According to r²SCAN, a H interstitial next to the O vacancy ($\mathrm{H_{i}}$–$\mathrm{V_{O}}$) in HfO$_2$ (space group Pca2$_1$, #29) has a metastable ε(3+/2+) − E$_v$ of 2.90 eV, a metastable ε(-/2-) − E$_v$ of 4.73 eV and a metastable ε(2-/3-) − E$_v$ of 4.64 eV.